Calculated properties

## Sr2MgGe2O7 melilite
r2SCAN+U, scaled to measurement results
Mn²⁺ luminescence energy from r2SCAN+U: 2.42 eV